Simulation summary

r²SCAN+U run on Li4CrW2SbO12 (P1, no. 1) finished: volume per atom = 10.0 Å^3/atom
r²SCAN run on PdAu2Zn8 (Imm2) finished: electric field gradient V_zz at Pd = 2.20 ×10²¹ V/m², η_Q(Pd) = 0.84, abs(C_Q) for Pd = 35.2 MHz, frequency of the uppermost Pd NQR line = 9.54 MHz
HLE16 run on BiO2 (C2/c), -1.5% biaxial strain in the (100) plane finished: theoretical energy band gap = 1.43 eV; vs experimental value: unstrained BiO2 (monoclinic, C2/c): optical gap = 2.0 eV (powder, UV-Vis diffuse reflectance)
r²SCAN with spin–orbit coupling run on C8H7FO3 (C2, no. 5) finished: valence-band spin-splitting energy = 0.00 meV, conduction-electron spin splitting = 0.00 meV
r²SCAN+rVV10 run on Ge2ON2 (010) on a TeO3 (10-11) substrate finished: work per unit area to separate the interface into two free surfaces = 2.56 J/m^2, shortest interatomic distance across the interface = 1.41 angstrom, interface dipole Δ = -0.806 eV
r²SCAN run on La3Zn8Al3 (Immm) finished: width of the hyperbolic region = 0.00 eV, average imaginary part of the interband relative permittivity (800–2500 nm) = 48
r²SCAN run on HfRu4Al3 (Pmmm, no. 47) finished: heat of formation = -0.74 eV/atom
r²SCAN run on Ba2GaSbO6 (Fm-3m), at 600 K finished: cutoff frequency for 50% of the phonon heat transport = 83 cm⁻¹, cutoff frequency for 90% of the phonon heat transport = 325 cm⁻¹
r²SCAN+rVV10 run on C4H8N2O (P21/c, no. 14) finished: B/G ratio = 2.12, compressional wave velocity = 4.22 km/s, shear sound velocity = 2.27 km/s, mean acoustic wave velocity = 2.54 km/s, T_Debye = 383 K, κ_min = 1.3 W/m·K
r²SCAN+rVV10 run on Cu (100) on a LaSF (101) substrate, fit 3 (remark: this method failed a lab check: work of separation) finished: work per unit area to separate the interface into two free surfaces = 1.21 J/m^2
r²SCAN+U shifted to the HSE06 gap run on Cs2Cu2NiF6 (C2/m) finished: refractive index n (λ → ∞) = 1.66, clamped-ion dielectric permittivity ε(∞) = 2.75, n at 589 nm = 1.69, long-wavelength refractive-index anisotropy = 0.117, Δn(589 nm) = 0.145, constringence = 23
EAM (force field) run on PtPd2 (Cmcm), -1.5% uniaxial strain along [001] (remark: without LO-TO splitting) finished: maximum zone-center phonon frequency (no LO-TO splitting) = 211 cm⁻¹
r²SCAN run on Y6Ga2S (P21/c, no. 14) finished: shear modulus = 34.7 GPa, modulus of elasticity in tension = 86.9 GPa, Poisson's ratio ν = 0.25, crystal density = 4.80 g/cm3, bulk modulus (K) = 58.5 GPa, universal anisotropy index A^U = 0.32
r²SCAN+rVV10 run on Y2Se5 (Cmcm, no. 63) finished: Y 4d orbital occupancy per atom = 1.9, Se 4p orbital occupancy per atom = 4.4, barycentre of the filled part of the Se 4p band referenced to the Fermi energy = -3.19 eV
r²SCAN run on La4ZnSn3 (Pmm2) finished: electronic density of states at the Fermi level N(E_F) = 0.54 per eV per atom
r²SCAN+rVV10 run on Sn2GeO6 (100) (P42/mnm, no. 136) finished: surface energy γ = 1.56 J/m^2